DFT results

MgMoTeO₆ (P2₁2₁2) was studied in r²SCAN and r²SCAN+rVV10, where its n_a equals 2.110, its n (E ∥ b) equals 2.178 and its refractive index for polarisation parallel to the c-axis equals 1.866. Within r2SCAN, Mg₂AuInSe₄ (I4̄2m) is found to have a refractive index for light polarized perpendicular to the c axis of 2.616 and a refractive index for polarisation parallel to the c-axis of 2.491. Within r2SCAN, Y₂Si₃O₃N₄ (P4̄2₁m) is found to have a refractive index for light polarized perpendicular to the c axis of 2.045 and a refractive index for polarisation parallel to the c-axis of 2.042.